Calculated properties

When LiErSe2 (space group R-3m) is calculated with r2SCAN, the cV(298 K) is 0.288 J g⁻¹ K⁻¹.

We ran r2SCAN on a S–Al defect pair (S(O)–Al(Ga)) in beta-Ga2O3 and found that its lowest obtained energy ΔE_min at 3.53 Å defect spacing and charge 0, measured from the closest-pair configuration is -0.16 eV, its lowest obtained energy ΔE_min at 3.65 Å defect spacing and charge 0, measured from the closest-pair configuration is -0.15 eV and its lowest obtained energy ΔE_min at 4.4 Å defect spacing and charge 0, measured from the closest-pair configuration is -0.23 eV.

When BaPdGa2Ge (space group I4mm) is calculated with r2SCAN, the average Bader volume of Ba is 25.1 Å^3, the average Bader volume of Pd is 23.1 Å^3, the average Bader volume of Ga is 18.3 Å^3 and the average Bader volume of Ge is 24.3 Å^3.

We ran r2SCAN on Mg2NbBO6 (space group Pnma) and found that its DOS effective mass md* of the conduction band is 6.2 m_0, its effective density of states in the conduction band at 300 K is 3.9e+20 cm⁻³, its ΔE to next CB is 0.00 eV, its valence-band hole effective mass is 4.2 m_0, its density-of-states mass md* for holes is 6.4 m_0 and its effective density of states at the valence band edge at 300 K is 4.1e+20 cm⁻³.

We ran HSE06 on Ni2W2Si3Ge (space group P4mm) and found that its D(E) averaged from about 0.2 eV below to about 0.2 eV above EF is 0.544 states/eV per atom.

We ran MACE-MPA-0 (machine-learned potential) on GdCuOSe (space group P4/nmm) (+1.5% uniaxial strain along [100]) and found that its frequency of the lowest Γ-point optical mode (negative values denote imaginary frequencies) is 38.72 cm-1.

We ran r²SCAN + spin-orbit coupling on electrons in ZnBeSe2 (space group I-42d) and found that its maximum PF/τ at 300 K with a Seebeck coefficient of at least 100 μV/K in magnitude is 4.9 ×10¹⁰ W/(m K² s) and its maximum PF/τ at 600 K with a Seebeck coefficient of at least 100 μV/K in magnitude is 28 ×10¹⁰ W/(m K² s).

When CuCdAlS3 (space group Cm) is calculated with r²SCAN+D3(BJ)-ATM (remark: doubtful), the orientationally averaged effective hole mass (harmonic average) is 1.150 m_0.

We ran SevenNet-l3i5 (machine-learned potential) on Pt2PdNi3 (space group P3m1) and found that its heat of formation is 0.10 eV/atom.

When NaRhP2O7 (space group P21) is calculated with r2SCAN, the me* at 5° from [10−1] is 0.92 m_0, the me*[010] is 1.1 m_0 and the effective electron mass at 23° to the a* axis is 3.2 m_0.

When Na2Ag2HfTe4 (space group C2/m) is calculated with r²SCAN+rVV10, the number of 4d electrons per silver atom in filled states is 9.9, the occupied Ag 4d band center relative to the Fermi level is -4.78 eV, the number of 5d electrons per hafnium atom in filled states is 2.7, the number of 5s electrons per tellurium atom in filled states is 1.8, the occupied Te 5s band center relative to the Fermi level is -11.56 eV and the number of 5p electrons per tellurium atom in filled states is 4.8.

When the (10-10) surface of Zr2Ni4GaSb (space group P-3m1) (3.6 Å film) is calculated with HSE03+SOC (remark: doubtful: it includes the strain energy of another functional's geometry), the surface energy per unit area is 2.30 J m-2.

When Rb2K3TcO6 (space group C2/m) is calculated with r2SCAN, the E_hull is 0.0 meV per atom, the atomization energy per atom is 3.93 eV/atom and the density ρ is 3.88 g/cm³.

When Hf4Fe2Sn5 (space group P2/m) is calculated with r2SCAN, the main component Vzz of the EFG tensor at Fe is -4.08 ×10²¹ V/m² and the Fe-site field-gradient asymmetry parameter is 0.11.

When Nb4Al2C3 (space group P63/mmc) is calculated with r2SCAN, the shear modulus of elasticity is 104 GPa and the elastic modulus (E) is 265 GPa.

When Mn3Al10 (space group P63/mmc) (j: 0.38, double counting: fixed, bands: pbesol, kelvin: 600) is calculated with PBEsol+DMFT at 600 K with J = 0.38 eV and a fixed double counting, the magnetic-ion share of the DMFT DOS at the gap edge where that share is smaller (0 if gapless or if a wide band sets the gap) is 0.00 %.

We ran r2SCAN on bixbyite In2O3 (+2.4% biaxial strain in (001), no Poisson relaxation) and found that its low-frequency dielectric constant is 11.8.

We ran HSE06 on a vacancy–N defect pair (V(La)–N(O)) in hexagonal La2O3 (remark: the host may rearrange around N_O–v_La(0)) and found that its E_bind for EF = Ev + Eg/2 (energy cost of separating the pair) is -0.13 eV.

When LiI7 (space group P-1) is calculated with r²SCAN+rVV10, the heat of formation is -0.31 eV/atom.

We ran HSE06 on RbTb(SeO4)2 (space group P-3) (remark: 4f levels left out) and found that its calculated E_gap is 6.15 eV.

We ran r2SCAN on Ti3Ru2Au (space group P4/mmm) and found that its volume-normalised absorption cross-section of a small spherical particle in water over 400–700 nm is 9.4 μm²/μm³ and its volume-normalised absorption cross-section of a small spherical particle in water over 700–1350 nm is 4.3 μm²/μm³.

When BaAs2Se4 (space group Cc) is calculated with r²SCAN+rVV10, the average Bader volume of Ba is 28.6 Å^3, the average Bader volume of As is 21.4 Å^3 and the average Bader volume of Se is 32.2 Å^3.

When Zr2Co2Li (space group Immm) is calculated with LDA (remark: doubtful: the average over energy may be far from the value at the Fermi level itself, and can even change the other way), the D(E) averaged from about 0.2 eV below to about 0.2 eV above EF is 0.749 states/eV per atom.

When the PdCoO2/4H-SiC(000-1) interface is calculated with r²SCAN with HSE06 band edges (remark: this method failed its lab check), the ΦBn is 2.86 eV and the ΦBp is 0.27 eV.